We ran r2SCAN+rVV10 on RuWO6 (space group P2_1) and found that its mass per unit volume is 6.43 g cm⁻³, its decomposition energy ΔEd (compound minus competing phases) is 80 meV/atom, its cohesion energy is 5.58 eV/atom and its density of states at the Fermi energy is 0.17 per eV per atom.

We ran r2SCAN meta-GGA on GeAs2 (space group Pmc21) and found that its mass per unit volume is 4.65 g cm⁻³, its decomposition energy ΔEd (compound minus competing phases) is 5 meV/atom and its cohesion energy is 3.27 eV/atom.

We ran r2SCAN meta-GGA on Pb5Si8C (space group R3m) and found that its mass per unit volume is 6.566 g cm⁻³, its mean nearest-neighbour distance is 2.483 Å, its unit-cell parameter a is 3.407 Å, its c lattice constant is 96.06 Å and its first-shell ⟨d⟩ at the Pb site is 3.129 Å.

When NaZn2GaTe4 (space group I-42m) is calculated with r2SCAN+rVV10, the mass per unit volume is 4.96 g cm⁻³, the decomposition energy ΔEd (compound minus competing phases) is 59 meV/atom and the cohesion energy is 2.75 eV/atom.

We ran r2SCAN+rVV10 on Sn0.77Zn0.23O1.77 glass (remark: a learned potential made the glass) and found that its dens. is 6.41 g cm⁻³.

We ran r2SCAN meta-GGA on Ca3BPO3 (space group P6_3/mmc) and found that its mass per unit volume is 2.658 g cm⁻³, its mean nearest-neighbour distance is 1.954 Å, its unit-cell parameter a is 5.052 Å, its c lattice constant is 11.87 Å and its first-shell ⟨d⟩ at the Ca site is 2.431 Å.

When Zn0.68Sn0.32O1.32 glass is calculated with r2SCAN+rVV10 (remark: a learned potential made the glass), the mass density ρm is 6.183 g cm⁻³, the elastic modulus is 116.613 GPa, the average number of nearest neighbors per cation is 4.866, the mean bond distance is 2.029 Å and the E_form is -1.654 eV/atom.

We ran r2SCAN meta-GGA on WRuIr2 (space group P4/mmm) and found that its mass per unit volume is 19.40 g cm⁻³, its mean nearest-neighbour distance is 2.715 Å, its unit-cell parameter a is 3.840 Å, its c lattice constant is 3.886 Å and its average Ir-site bond length (12 nearest neighbors) is 2.726 Å.

When amorphous Ge26Si7Se67 is calculated with a learned potential, the ρ_mass is 3.750 g cm⁻³, the number density of atoms is 30.617 atoms/nm³ and the average coordination number Z is 2.663.

We ran DFT (PBEsol) on Fe4CoPd3 (space group P4/mmm) and found that its mass per unit volume is 9.863 g cm⁻³, its mean nearest-neighbour distance is 2.561 Å, its unit-cell parameter a is 2.680 Å, its c lattice constant is 14.10 Å and its average Pd-site bond length (12 nearest neighbors) is 2.658 Å.

When Si0.94Y0.06OxNy glass (N/(N+O) = 0.78) is calculated with r2SCAN+rVV10 (remark: a learned potential made the glass), the mass density ρm is 3.122 g cm⁻³, the elastic modulus is 215.808 GPa, the average number of nearest neighbors per cation is 4.130, the mean bond distance is 1.788 Å and the E_form is -1.487 eV/atom.

When Sr2ScRuO6 (space group C2/m) is calculated with r2SCAN meta-GGA, the mass per unit volume is 5.48 g cm⁻³, the decomposition energy ΔEd (compound minus competing phases) is -70 meV/atom and the cohesion energy is 5.87 eV/atom.

When Tl2Cu2SnTe4 (space group Fmm2) is calculated with r2SCAN+rVV10, the mass per unit volume is 7.62 g cm⁻³, the decomposition energy ΔEd (compound minus competing phases) is 19 meV/atom and the cohesion energy is 3.16 eV/atom.

We ran rev-vdW-DF2 on Pt3Se4 (space group R-3m) and found that its mass per unit volume is 10.63 g cm⁻³, its decomposition energy ΔEd (compound minus competing phases) is 11 meV/atom and its density of states at the Fermi energy is 0.34 per eV per atom.

We ran r2SCAN meta-GGA on Ca2NiAu (space group P-1) and found that its mass per unit volume is 5.90 g cm⁻³, its decomposition energy ΔEd (compound minus competing phases) is 76 meV/atom, its cohesion energy is 3.50 eV/atom and its density of states at the Fermi energy is 0.43 per eV per atom.

When Si0.83Mg0.17OxNy glass (N/(N+O) = 0.67) is calculated with r2SCAN+rVV10 (remark: a learned potential made the glass), the mass density ρm is 2.868 g cm⁻³, the elastic modulus is 179.222 GPa, the average number of nearest neighbors per cation is 4.125, the mean bond distance is 1.789 Å and the E_form is -1.644 eV/atom.